Simulation summary

KAlSi2S6 (P1)
functional: DFT (r2SCAN)
net magnetic moment: 0.00 μB per atom

MgMo3SeS3 (P-1)
functional: the Wannier-Mott model (on r²SCAN's masses and permittivity)
radius of the exciton by the Wannier-Mott model: 7.4 Å
binding energy of the exciton by the Wannier-Mott model: 0.092 eV

Zn2NiH4 (Cmmm)
functional: DFT (r2SCAN)
volume: 8.0 Å³ per atom

Zr2Ir6B (Fm-3m), (111) surface
functional: RPBE
adsorption energy of H by RPBE: -0.57 eV
adsorption energy of S by RPBE: -2.02 eV
adsorption energy of H less that of S by RPBE: 1.45 eV